Formula & Symmetry & Case & Method & Remark & Result \\
\hline
S₅Y₂Zr & Pnma & - & DFT-r2SCAN & - & second-order elastic constant C44 51.2 GPa; second-order elastic constant C55 51.6 GPa; second-order elastic constant C66 48.2 GPa \\
Al₅As₃Se₃ & Pmm2 & - & DFT-r2SCAN & signs depend on the cell's orientation & piezoelectric polarisation per unit strain, e15 -0.13 C/m²; piezoelectric polarisation per unit strain, e24 -0.17 C/m²; piezoelectric polarisation per unit strain, e31 -0.06 C/m²; piezoelectric polarisation per unit strain, e32 -0.05 C/m²; piezoelectric polarisation per unit strain, e33 -0.01 C/m² \\
CdZn2S2Se & R3m & - & Stillinger-Weber (force field) & - & bulk elastic modulus 78 GPa \\
Ga₆La₂Sr & P6/mmm & - & DFT-r2SCAN & - & average QTAIM atomic volume of Sr 19.8 Å³; average QTAIM atomic volume of La 24.8 Å³; average QTAIM atomic volume of Ga 25.0 Å³ \\
NiPRh & P4/nmm & - & r²SCAN + SOC & The undoped crystal's own electrons and holes change the coefficient by 10 μV/K or more up to 10²¹ per cm³ at 300 K, up to 10²¹ at 600 K and up to 10²¹ at 900 K, and the second set's often at heavier doping and lower temperature too. Those values, of which some even have their sign reversed, hang on the overlap, and on giving electrons and holes the same relaxation time. r2SCAN can close a real gap & intrinsic Seebeck coefficient along the a axis at 300 K -7 μV K⁻¹; intrinsic Seebeck coefficient along the a axis at 600 K -14 μV K⁻¹; intrinsic Seebeck coefficient along the a axis at 900 K -18 μV K⁻¹; Seebeck tensor component Scc at 300 K without doping -3 μV K⁻¹; Seebeck tensor component Scc at 600 K without doping -6 μV K⁻¹; Seebeck tensor component Scc at 900 K without doping -9 μV K⁻¹ \\
InS₄Sb & P2/m & - & r²SCAN+rVV10 shifted to the HSE06 gap & - & refractive index extrapolated to infinite wavelength 2.78; electronic part of the relative permittivity (εel) 7.73; RI at 589 nm 3.07; birefringence in the long-wavelength limit 0.055; birefringence value (Δn) at λ = 589 nm 0.229; photon energy hν at the 1 per micron onset of direct absorption 1.60 eV \\
Ag₂Ca & Imma & neutral vacant Ca site (Va_Ca), Ca-rich conditions & DFT-r2SCAN & - & energy of formation 2.43 eV \\
antifluorite GeMg₂ & - & Sn incorporated on the Mg sublattice (Sn_Mg), site fraction 1/32 & SevenNet-0+D3(BJ) (machine-learned potential) & - & substitution energy E_sub 0.78 eV \\
Ga₂MgS₄ & C2/c & - & DFT-HSE06 & - & lattice constant a 12.935 angstrom; b 22.674 angstrom; c lattice constant 6.418 angstrom; β 108.37 degrees \\
Cu on amorphous HfSiO4 & - & - & r²SCAN with HSE06 band edges & a learned potential made the glass; doubtful & Schottky barrier height for holes 4.288 eV \\
Cr₂O₈PaZn & F222 & - & r²SCAN+U & - & atomic volume 12.5 Å^3/atom \\
monoclinic MgO₄W & - & - & DFT-r2SCAN & - & lowest optical phonon frequency at Γ (imaginary shown as negative) 97.71 1/cm \\
CaMg₂Se₃ & Immm & - & DFT-r2SCAN & - & r2SCAN band gap without spin-orbit coupling 2.94 eV \\
Ag₂AsCuS₄ & I4̄ & - & DFT-r2SCAN & - & nearest-neighbour bond length d(As–S) 2.22 angstrom; nearest-neighbour bond length d(Cu–S) 2.28 angstrom; nearest-neighbour bond length d(Ag–S) 2.53 angstrom \\
AsSe₂ & P3̄m1 & - & r²SCAN+rVV10 & - & atomic volume 23.2 Å^3/atom \\
B₂Ba₂S₅ & P1 & - & DFT-PBEsol & - & one-third of the trace of the high-frequency dielectric tensor 4.211; orientationally averaged refractive index in the long-wavelength limit 2.052 \\
MoNbNi₁₄ & P4/mmm & - & DFT-r2SCAN & - & nearest-neighbour Ni–Ni distance 2.46 angstrom; nearest-neighbour bond length d(Mo–Ni) 2.52 angstrom; nearest-neighbour bond length d(Nb–Ni) 2.53 angstrom \\
Ba3Pd4Ge4 & Immm & - & DFT-r2SCAN & - & ρλ product along the least favorable axis 39.3 ×10⁻¹⁶ Ω m² \\
AsCdO₄Rb & R3̄ & - & DFT-HSE06 & - & calculated VBM–CBM gap 4.11 eV \\
NbV2Ir3 & P4/mmm & - & DFT-r2SCAN & - & average QTAIM atomic volume of Nb 12.9 Å³; average QTAIM atomic volume of V 8.9 Å³; average QTAIM atomic volume of Ir 18.6 Å³ \\
bixbyite In2O3 & Ia-3 & F on O's site next to Hf on In's site & DFT-HSE06 & - & binding energy (Fermi level at the host's own trapped hole's level, > 0 is attractive) -0.49 eV; binding energy (EF at midgap, > 0 is attractive) -0.49 eV; binding energy (EF at the CBM, > 0 is attractive) -0.49 eV; binding energy (neutral defects, > 0 is attractive) -0.49 eV \\
BaHgKO₆Sb & I4̄m2 & - & r²SCAN+rVV10 & - & magnetic moment per atom 0.00 μ_B/atom \\
Ba₂Ga₆IrNi & R3̄m & - & DFT-r2SCAN & - & CIELAB lightness L* 79; a* value 1; b* value 0.00; chroma (C*ab) 1 \\
PtS₆SnTa & Cm & - & BEEF-vdW & - & ΔHf -0.57 eV per atom \\
Al₃Fe₂Pd & P4/mmm & - & DFT-r2SCAN & With all its spins parallel, the crystal lies 37 meV per spin above this order in r2SCAN, which is far less than in the model. So its spins don't follow the model, and none of these values can be relied on & Neel temperature 582 K; mean-field transition temperature TMF 898 K; Weiss constant θ -388 K; total magnon bandwidth W_mag 405 meV; max. magnon speed 100 km s⁻¹; min. magnon speed 51 km s⁻¹ \\
Zr2Ru5GaB2 & P4/mbm & - & DFT-r2SCAN & - & density of states at the Fermi level 0.58 per eV per atom \\
O₆Pb₂Ti & Pbcn & - & r²SCAN+rVV10 & - & magnetic moment per atom 0.00 μ_B/atom \\
hexagonal LaGa₂(101̄1)/c-BN(110) & - & - & r²SCAN+rVV10 with HSE06 band edges & this method failed a lab check: a barrier's change between two metals on one substrate & Schottky barrier height for electrons 2.29 eV; Schottky barrier height for holes 3.50 eV \\
Ca₄N₁₂P₆S & I4̄3m & at T = 300 K & DFT-r2SCAN & - & cutoff frequency for 50% of the phonon heat transport in 100 nm grains 144 1/cm; cutoff frequency for 90% of the phonon heat transport in 100 nm grains 500 1/cm \\
yuanjiangite (AuSn) & - & - & DFT-r2SCAN & - & ε′(633 nm) -30; optical dielectric constant (imaginary part, 633 nm) 24 \\
F₂Hg₂O₂Se & P2/c & - & r²SCAN+rVV10 & - & ΔHf -1.08 eV per atom \\
InGa3Se3S & - & Si substituting for Ga (next to 1 In, 1 S and 2 Se) in a sheet, 1 in 12 & r²SCAN+rVV10 & doubtful & work function φ 3.91 eV \\